At the r²SCAN level, ErRhGe (space group #62) shows a real permittivity ε′ at 633 nm of 5.4 and an imaginary part of the dielectric function at 633 nm of 13. At the r2SCAN+rVV10 level, C6H2N14O4 (space group #14) shows a distance to the convex hull of 616 meV atom⁻¹, a cohesion energy of 4.76 eV per atom and a crystallographic density Dx of 1.91 g/cm3. According to r²SCAN, TcOF2 (space group #52) has a 4d orbital population per Tc atom (occupied states) of 4.7, an occupied Tc 4d band centre relative to the VBM of -3.88 eV, a 2p orbital population per O atom (occupied states) of 4.7, an occupied O 2p band centre relative to the VBM of -4.78 eV, a 2p orbital population per F atom (occupied states) of 5.5 and an occupied F 2p band centre relative to the VBM of -5.97 eV. At the r²SCAN level, Sn3GeO5 (space group #4) (remark: signs depend on the cell's orientation) shows a Pockels coefficient r12 of 0.76 pm/V and a Pockels coefficient r32 of 0.06 pm/V.